{"compound": "SrIn3", "space_group": "P63/mmc", "method": "r2SCAN", "total spin moment [μB/formula unit]": 0.00}
{"compound": "Fe13Ga3", "space_group": "Amm2", "method": "r2SCAN", "total spin moment [μB/formula unit]": 33.69}
{"compound": "CaMnP2", "space_group": "P2_1/m, #11", "method": "r2SCAN", "total spin moment [μB/formula unit]": 0.00}
{"compound": "dicobalt boride", "space_group": "I4/mcm, #140", "method": "vdW-DF3-opt2", "total spin moment [μB/formula unit]": 1.91}
{"compound": "Mn2PBr", "space_group": "R-3m, #166", "method": "PBEsol", "remark": "not the ground state", "total spin moment [μB/formula unit]": 5.53}
{"compound": "Y2IrSe5", "space_group": "P2_1/m, #11", "method": "r2SCAN+rVV10", "total spin moment [μB/formula unit]": 0.00}
{"compound": "SrTa2Nb2O6", "space_group": "P4/mmm", "method": "r2SCAN", "total spin moment [μB/formula unit]": 0.00}
{"compound": "ZnWN2", "space_group": "P6_3/mmc, #194", "method": "r2SCAN", "total spin moment [μB/formula unit]": 0.00}